DFT results

## t-AlF3, H interstitial, at the allowed chemical potentials that minimize its formation energy
r2SCAN with HSE06 band edges results
defect formation energy at mid-gap: 2.07 eV

## wurtzite-stannite Cu2ZnGeS4 in Pmn21, F on S's site, site 2a at 0 0.34 0.87, in the growth that favours it most
r2SCAN with HSE06 band edges results
defect formation energy at mid-gap: 1.57 eV

## trirutile Bi2MgO6, O vacancy defect, 4f position, fractional coordinates 0.3, 0.3, 0, host decomposition products as atomic reservoirs
r2SCAN with HSE06 band edges results
remark: further charges may be stable
defect formation energy at mid-gap: 0.01 eV

## ordered Cd0.5Zn0.5Se in P3m1, trigonal, Cd on the Zn site, at the allowed chemical potentials that minimize its formation energy
r2SCAN+rVV10 with HSE06 band edges results
remark: Its formation energy is below zero at every Fermi level, so either the crystal takes up this defect in bulk, or a competing phase that would limit it isn't listed
defect formation energy at mid-gap: -0.11 eV

## MgZn2O3 in Imm2, orthorhombic, native O interstitial, at the allowed chemical potentials that minimize its formation energy
r2SCAN with HSE06 band edges results
remark: further charges may be stable
defect formation energy at mid-gap: 3.06 eV

## ordered CdSe0.25S0.75 in R3m, rhombohedral, substitutional Nd impurity at the Cd site, 3a site (0, 0, 0.5), most favorable growth conditions for the defect
r2SCAN+rVV10 with HSE06 band edges results
defect formation energy at mid-gap: 0.65 eV

## 2H-YCuO2 in P63/mmc, Mg on Y's site, in the growth that favours it most
r2SCAN with HSE06 band edges results
remark: further charges may be stable
defect formation energy at mid-gap: 0.23 eV

## cinnabar-type HgTe, substitutional In impurity at the Hg site, at the allowed chemical potentials that minimize its formation energy
r2SCAN+rVV10 with HSE06 band edges results
remark: further charges may be stable
defect formation energy at mid-gap: 0.40 eV